DFT results

* Zr3Ag2OF12 (space group R-3m, #166): DFT (r2SCAN) average Bader volume per Ag atom 19.5 Å³, average Bader volume per Zr atom 9.3 Å³, average Bader volume per O atom 12.7 Å³, average Bader volume per F atom 12.4 Å³
* SnPt9Mn2 (space group P4/mmm, #123): DFT (r2SCAN) average Bader volume per Mn atom 9.6 Å³, average Bader volume per Pt atom 16.9 Å³, average Bader volume per Sn atom 13.3 Å³
* C10H10Cl2O3 (space group P21, #4): r²SCAN+rVV10 average Bader volume per C atom 9.0 Å³, average Bader volume per H atom 5.1 Å³, average Bader volume per O atom 16.4 Å³, average Bader volume per Cl atom 28.3 Å³
* Bi2InNaFr2 (space group Ibam, #72): r²SCAN+rVV10 average Bader volume per Fr atom 48.9 Å³, average Bader volume per Na atom 11.2 Å³, average Bader volume per In atom 27.5 Å³, average Bader volume per Bi atom 56.2 Å³
* PdNiCo14 (space group Amm2, #38): DFT (r2SCAN) average Bader volume per Co atom 10.7 Å³, average Bader volume per Ni atom 10.8 Å³, average Bader volume per Pd atom 14.3 Å³
* RuCa2Ge2 (space group C2/m, #12): DFT (r2SCAN) average Bader volume per Ca atom 14.6 Å³, average Bader volume per Ru atom 23.6 Å³, average Bader volume per Ge atom 27.7 Å³
* AuYGe (space group P63mc, #186): DFT (r2SCAN) average Bader volume per Y atom 15.3 Å³, average Bader volume per Au atom 26.1 Å³, average Bader volume per Ge atom 21.3 Å³
* Pt3La4 (space group R-3c, #167): DFT (r2SCAN) average Bader volume per La atom 23.5 Å³, average Bader volume per Pt atom 33.7 Å³
* Zn4Ni5W (space group P4/mmm, #123): DFT (r2SCAN) average Bader volume per W atom 14.3 Å³, average Bader volume per Ni atom 11.9 Å³, average Bader volume per Zn atom 11.2 Å³
* La8Sb3P3 (space group C2, #5): r²SCAN+rVV10 average Bader volume per La atom 24.6 Å³, average Bader volume per Sb atom 39.5 Å³, average Bader volume per P atom 31.3 Å³
* FeWNb6 (space group I4/mmm, #139): DFT (r2SCAN) average Bader volume per Nb atom 16.7 Å³, average Bader volume per W atom 20.4 Å³, average Bader volume per Fe atom 15.1 Å³
* RuSc (space group Imma, #74): DFT (r2SCAN) average Bader volume per Sc atom 10.6 Å³, average Bader volume per Ru atom 22.6 Å³
* C18H48GeSi4 (space group R3): r²SCAN+rVV10 average Bader volume per Ge atom 14.7 Å³, average Bader volume per Si atom 12.0 Å³, average Bader volume per C atom 11.8 Å³, average Bader volume per H atom 7.2 Å³
* MnZn2Se3 (space group Cc, #9): DFT (r2SCAN) average Bader volume per Zn atom 14.7 Å³, average Bader volume per Mn atom 15.3 Å³, average Bader volume per Se atom 32.1 Å³
* Al2ZnIr2CoZr3 (space group Amm2, #38): DFT (r2SCAN) average Bader volume per Zr atom 13.5 Å³, average Bader volume per Co atom 22.2 Å³, average Bader volume per Ir atom 26.9 Å³, average Bader volume per Zn atom 15.1 Å³, average Bader volume per Al atom 9.2 Å³
* aluminum fluoride (space group P4/mbm, #127): DFT (r2SCAN) average Bader volume per Al atom 3.0 Å³, average Bader volume per F atom 13.9 Å³
* Cr3Ta2Ge (space group P63/mmc, #194): DFT (r2SCAN) average Bader volume per Ta atom 15.3 Å³, average Bader volume per Cr atom 12.2 Å³, average Bader volume per Ge atom 16.3 Å³
* Zr4MoAu3 (space group P4/mmm): DFT (r2SCAN) average Bader volume per Zr atom 14.8 Å³, average Bader volume per Mo atom 21.9 Å³, average Bader volume per Au atom 25.2 Å³
* Mg6Ni2In (space group Immm): DFT (r2SCAN) average Bader volume per Mg atom 8.2 Å³, average Bader volume per Ni atom 37.1 Å³, average Bader volume per In atom 47.2 Å³
* Al3InZn4Sr2 (space group P-4m2, #115): DFT (r2SCAN) average Bader volume per Sr atom 19.5 Å³, average Bader volume per Zn atom 23.7 Å³, average Bader volume per In atom 25.9 Å³, average Bader volume per Al atom 18.1 Å³
* Ti4InSe8 (space group R-3m, #166): r²SCAN+rVV10 average Bader volume per In atom 21.7 Å³, average Bader volume per Ti atom 9.8 Å³, average Bader volume per Se atom 31.0 Å³
* La2MgIr5B2 (space group P4/mbm): DFT (r2SCAN) average Bader volume per La atom 17.1 Å³, average Bader volume per Mg atom 5.7 Å³, average Bader volume per Ir atom 20.9 Å³, average Bader volume per B atom 7.0 Å³
* Mg3Rh (space group P63/mmc): DFT (r2SCAN) average Bader volume per Mg atom 7.5 Å³, average Bader volume per Rh atom 51.8 Å³
* Al2PbTe4 (space group P4/nbm, #125): r²SCAN+rVV10 average Bader volume per Pb atom 28.2 Å³, average Bader volume per Al atom 8.1 Å³, average Bader volume per Te atom 44.2 Å³